[GGA-PBEsol] Ca3Mg6Sb2PAs3 in P31m: cell volume (15 atoms) = 363.2 Å³
[PET-MAD-S 1.6 (machine-learned potential)] Mo3Ti in No. 71: cell volume = 125.4 Å³, number of atoms in the cell = 8, volume per atom = 15.67 Å³
[PET-OMat-S (machine-learned potential)] ZnAuTi4 in No. 123: cell volume (6 atoms) = 100.4 Å³
[revPBE] PdGd in No. 63: cell volume = 190.7 Å³, number of atoms in the cell = 8
[HSE06+D3(BJ)] PdSiS4 in P-1: cell volume (6 atoms) = 104.9 Å³
[r²SCAN+rVV10] BiSnKCs in No. 57: cell volume = 651.0 Å³, number of formula units Z = 4
[r²SCAN+D4] BTe in No. 164: cell volume (4 atoms) = 85.06 Å³
[r²SCAN+D4] AsI3 in No. 2: cell volume (Z = 2) = 321.9 Å³, volume per atom = 40.24 Å³
[r²SCAN] SnGa2MgAs4 in No. 121: cell volume = 401.8 Å³, number of atoms in the cell = 16, volume per atom = 25.11 Å³
[PBE+D3] MgGeN2 in No. 160: cell volume (hexagonal axes) = 145.7 Å³, number of formula units Z = 3
[GGA-PBEsol] AgCNS in No. 58: cell volume (16 atoms) = 316.2 Å³
[r²SCAN] SrTeH2F4 in P-1: cell volume = 176.1 Å³, number of formula units Z = 1
[r²SCAN] AlGaInAs3 in No. 156: cell volume = 148.0 Å³, number of atoms in the cell = 6
[GGA-PBE] LiNO2 in No. 44: cell volume (Z = 2) = 85.58 Å³
[r²SCANh] Ti10SrK2O22 in No. 8: cell volume = 872.9 Å³, number of atoms in the cell = 70, volume per atom = 12.47 Å³
[PET-OMat-S (machine-learned potential)] Ti5WCo4 in P4/mmm: cell volume = 138.1 Å³, number of formula units Z = 1